Computed values

With DFT-LDA, we obtain for the Hf_V defect (next to 3 Ge and 7 Si) in ordered VMoGe1.5Si2.5 (Amm2) (on 1 of 6 sublattice sites) (remark: doubtful: it includes the strain energy of another functional's geometry) a ΔE_sub of 0.33 eV.